- Ag2Hg2GeO5 (I4_1/amd): r²SCAN+rVV10 net moment per formula unit 0.00 μB
- CrTi2ZrN4 (R3m): PBEsol (remark: another spin order may be lower) total magnetic moment per formula unit 2.04 μB
- Fe3Ni6H8 (C2/m): r2SCAN total magnetic moment per formula unit 0.00 μB
- TmAgW2O8 (C2/m): r2SCAN (remark: 4f moments left out) magnetic moment 0.00 μB per formula unit
- MgMnBrCl3 (Cc): r²SCAN+U+rVV10 total moment μ_tot 0.00 μB per formula unit
- AuAlSi2 (P4/nmm): r2SCAN total spin moment 0.00 μB per formula unit
- Th2FeSnN2As2 (P-4m2): PBEsol (remark: another spin order may be lower) net moment per formula unit 1.89 μB
- Cs2FeAs2O7 (Cc): PBE+U magnetic moment 0.00 μB/formula unit
- EuMgZnAs2 (P3m1): r2SCAN total magnetic moment per formula unit 7.0 μB
- NaInSe2 (R-3m): HSE06 total magnetic moment per formula unit 0.00 μB
- NaRuO3 (Cmcm): r2SCAN total magnetic moment per formula unit 0.00 μB
- MgNbN2 (R-3m): r2SCAN magnetic moment 0.00 μB/formula unit